Computed values

At the r2SCAN meta-GGA level, LiIrGa (P63/mmc) shows a unit cell volume (Z = 2) of 76.74 Å³ and a volume per atom of 12.79 Å³. At the r2SCAN meta-GGA level, triclinic C16RuTa8Ti7 (P-1) shows a unit-cell volume of 340.2 Å³ and a number of formula units Z of 1. According to MS2, orthorhombic Ru2Si3 has a volume of the conventional unit cell (Z = 8) of 545.6 Å³. According to DFT (PBE), vacancy-ordered double perovskite Cl6Rb2Sn (Fm-3m) has a cell volume V of 1143 Å³ and a number of formula units Z of 4. According to r2SCAN meta-GGA, cubic CdSe4Sn3 (Pm-3m) has a volume of the unit cell of 209.2 Å³ and a number of atoms in the cell of 8. According to PET-OMat-S (machine-learned potential), orthorhombic NbSn2 (Fddd) has a unit cell volume (48 atoms) of 1096 Å³. At the r2SCAN+rVV10 level, triclinic MgMo2Se7 (P1) shows a cell volume (Z = 8) of 1851 Å³. According to PBE+D3(BJ), cubic AgLiMg2 (Fm-3m) has a unit cell volume (Z = 4) of 279.4 Å³. At the DFT-LDA level, tetragonal ordered Cd0.25Zn0.25Hg0.5Te (P-42m) shows a unit cell volume of 254.2 Å³ and a number of atoms in the cell of 8. According to rev-vdW-DF2, orthorhombic C3Ge2HfSi4 (Imm2) has a cell volume V (20 atoms) of 294.9 Å³. At the DFT-LDA level, Sc3CoAl3Si2 (P-62m) shows a unit-cell volume (9 atoms) of 140.4 Å³. At the r2SCAN meta-GGA level, B2 AuLi shows a cell volume of 29.74 Å³ and a number of formula units Z of 1. At the DFT (PBE) level, orthorhombic BTi (Pnma) shows a cell volume (8 atoms) of 85.59 Å³. At the r2SCAN+U level, cubic Cu3LaO12Ti4 (Im-3) shows a volume of the unit cell (40 atoms) of 416.8 Å³. At the PBE+D3(BJ) level, Hf3ZrSe8 (C2/m) shows a volume of the conventional unit cell of 581.9 Å³ and a number of formula units Z of 2. According to rev-vdW-DF2, tetragonal INTh (P4/nmm) has a unit cell volume of 155.5 Å³, a number of atoms in the cell of 6 and a volume per atom of 25.91 Å³. At the DFT (PBEsol) level, tetragonal AgBaCuPb2 (P4/nmm) shows a unit-cell volume (Z = 2) of 257.8 Å³. According to r2SCAN meta-GGA, rhombohedral B2Ga2N3Sb (R3m) has a unit cell volume (hexagonal axes) of 282.3 Å³ and a number of atoms in the cell of 24. According to DFT (PBEsol), Hf2ZrTaO8 (Pmm2) has a unit cell volume (Z = 1) of 242.5 Å³. At the rVV10 level, monoclinic B2InN2P (Cm) shows a unit-cell volume (12 atoms) of 177.5 Å³. According to r2SCAN meta-GGA, orthorhombic AsIrTe (Pca21) has a volume of the conventional unit cell (12 atoms) of 239.2 Å³. At the r2SCAN meta-GGA level, orthorhombic ordered Hf0.5Zr2.5CP (Amm2) shows a unit cell volume (20 atoms) of 330.6 Å³. At the DFT (PBEsol) level, cubic Rh2Sr (Fd-3m) shows a unit cell volume (24 atoms) of 443.6 Å³. At the r2SCAN meta-GGA level, orthorhombic Cu4Hf3Rh4Zn4Zr (I222) shows a volume of the conventional unit cell of 476.5 Å³ and a number of formula units Z of 2.